Calculated properties

BaSrRu4As4 in P4/mmm / r2SCAN / magnetic moment: 0.00 μB/formula unit
lithium tellurate (Li2TeO4) in P2_1/c / r2SCAN+rVV10 / total magnetic moment: 0.00 μB/formula unit
Ni7Pb in P-6m2 / BLYP (remark: another spin order may be lower) / magnetic moment per formula unit: 2.51 μB
CoAg in P3m1 / WC (remark: another spin order may be lower) / magnetic moment per formula unit: 1.65 μB
Sr2NiO4 in Fd-3m / PBEsol+U / total magnetic moment per formula unit: 4.00 μB
MnVAs2Br2 in Pm / revPBE (remark: another spin order may be lower) / magnetic moment per formula unit: 4.03 μB
magnesium acetylide (MgC2) in P4_2/mnm / r2SCAN / total spin moment: 0.00 μB/formula unit
wurtzite MnTe in P63mc / r2SCAN+rVV10 / magnetic moment: 0.00 μB per formula unit
HfP2S6 in Fdd2 / r2SCAN / total magnetic moment per formula unit: 0.00 μB
BiAsO3 in P2_1/c / optB86b-vdW / magnetic moment: 0.00 μB per formula unit
NaYb2F5 in Pbam / r2SCAN / total spin moment: 0.00 μB/formula unit
hexagonal DyH3O3 in P63/m / PBE (remark: other calculations of this phase find no net moment) / total magnetic moment: 5.00 μB/formula unit
Cr2GaC in P63/mmc / LDA / total magnetic moment: 0.00 μB per formula unit
La2TiFeO6 in P4/mmm / PBE+U (remark: doubtful; another spin order may be lower) / total spin moment per formula unit: 4.24 μB
Zr3US4Se4 in Pm / PBEsol (remark: another spin order may be lower) / magnetic moment: 1.80 μB/formula unit
NaCrO2 in C2/m / revTPSS / net moment: 0.00 μB/formula unit